Simulation summary

- NbV in P4/nmm, no. 129: DFT (PBEsol) cell volume V (4 atoms) 61.01 Å³